Simulation summary

Q: What does LDA give for tetragonal TaNbPd in P4/nmm?
A: The cell volume is 97.39 Å³ and the number of atoms in the cell is 6.

Q: What does HSEsol give for Mg8Cd7PbSn16P32 in P-4?
A: The cell volume (64 atoms) is 1592 Å³ and the volume per atom is 24.88 Å³.

Q: What does r²SCAN give for orthorhombic Th2Si3 in Imm2?
A: The cell volume is 234.6 Å³ and the number of formula units Z is 2.

Q: What does rev-vdW-DF2 give for trigonal SnIn4Te7 in P-3m1 (remark: doubtful: two programs disagree under rev-vdW-DF2)?
A: The cell volume is 375.6 Å³ and the number of formula units Z is 1.

Q: What does r²SCAN give for tetragonal CaCuCN in P4/nmm?
A: The cell volume is 92.27 Å³ and the number of formula units Z is 2.

Task: estimate the r²SCAN result for La3IrAl3Sn2 in P-62m.
Answer: cell volume 223.0 Å³ and number of formula units Z 1

Task: estimate the r²SCAN+D3(BJ) result for tetragonal SrAg2Te2 in I4/mmm.
Answer: cell volume 271.1 Å³ and number of atoms in the cell 10

Task: estimate the r²SCAN result for pyrochlore Dy2Sn2O7.
Answer: cell volume 1120 Å³, number of atoms in the cell 88 and volume per atom 12.73 Å³

Q: What does r²SCAN give for rhombohedral CoAuGe2 in R-3m?
A: The cell volume (hexagonal axes) is 193.0 Å³ and the number of formula units Z is 3.

Q: What does GGA-PBEsol give for orthorhombic Mo7Al in Cmmm?
A: The cell volume is 242.8 Å³, the number of atoms in the cell is 16 and the volume per atom is 15.17 Å³.

Task: estimate the r²SCAN+rVV10 result for LaYGeSe in R3m.
Answer: cell volume (hexagonal axes, Z = 3) 326.8 Å³

Q: What does PET-MAD-S 1.6 (machine-learned potential) give for tetragonal Cs5HF4 in I4/m?
A: The cell volume (Z = 2) is 557.2 Å³ and the volume per atom is 27.86 Å³.

Q: What does PBEsol0 give for Cd5ZnO6 in P-4m2?
A: The cell volume is 220.8 Å³ and the number of formula units Z is 1.

Task: estimate the r²SCAN result for Sr2Au6Zn3 in R-3c.
Answer: cell volume (hexagonal axes, Z = 6) 1352 Å³

Task: estimate the r²SCAN+U+rVV10 result for triclinic CaMo3F20 in P-1.
Answer: cell volume (24 atoms) 331.4 Å³

Task: estimate the rVV10 result for GeSb2S2Te2 in R3m.
Answer: cell volume (hexagonal axes, Z = 3) 595.4 Å³

Task: estimate the GGA-PBEsol result for In3BPSb3 in R3m.
Answer: cell volume (hexagonal axes) 669.3 Å³, number of formula units Z 3 and volume per atom 27.89 Å³

Task: estimate the r²SCAN result for Ca3H4Te in P4/mmm.
Answer: cell volume (8 atoms) 134.9 Å³

Task: estimate the HSE result for Sr2AgAu3Al6 in P-6m2.
Answer: cell volume 240.9 Å³, number of formula units Z 1 and volume per atom 20.07 Å³

Q: What does r²SCAN give for Sc2Hf2Co3 in R-3m?
A: The cell volume (hexagonal axes, 21 atoms) is 353.5 Å³.

Q: What does PET-OMAD-S (machine-learned potential) give for rhombohedral InGa2Al2As5 in R3m?
A: The cell volume (hexagonal axes) is 716.4 Å³, the number of formula units Z is 3 and the volume per atom is 23.88 Å³.

Q: What does SevenNet-0 (machine-learned potential) give for orthorhombic Al2ZrO5 in Cmcm?
A: The cell volume (Z = 4) is 369.8 Å³.

Q: What does r²SCAN+rVV10 give for orthorhombic SiSe in Pnma?
A: The cell volume is 176.5 Å³ and the number of formula units Z is 4.

Q: What does MACE-MPA-0 (machine-learned potential) give for cubic TiOsTe in F-43m?
A: The cell volume is 232.2 Å³ and the number of atoms in the cell is 12.

Task: estimate the GGA-PBE result for orthorhombic ordered Ta0.75Nb0.25C in Cmmm.
Answer: cell volume (16 atoms) 177.6 Å³ and volume per atom 11.10 Å³

Task: estimate the HISS result for HfTiZnIn in P4mm.
Answer: cell volume 73.76 Å³ and number of atoms in the cell 4

Q: What does r²SCAN give for orthorhombic BaSrSn in Pnma?
A: The cell volume is 498.6 Å³ and the number of atoms in the cell is 12.

Q: What does r²SCAN+rVV10 give for monoclinic AgNbSiS4 in Pm?
A: The cell volume (Z = 10) is 1415 Å³.

Q: What does r²SCAN give for monoclinic MgZn3S3Se in Cm?
A: The cell volume is 337.6 Å³ and the number of formula units Z is 2.

Q: What does GGA-PBE give for KVMnH7 in C2/m?
A: The cell volume is 348.4 Å³, the number of atoms in the cell is 40 and the volume per atom is 8.710 Å³.

Q: What does r²SCAN give for rhombohedral Ba3W2O9 in R-3c?
A: The cell volume (hexagonal axes) is 1251 Å³ and the number of formula units Z is 6.

Q: What does r²SCAN give for monoclinic Co3PtCu4 in P2/m?
A: The cell volume (Z = 1) is 95.78 Å³.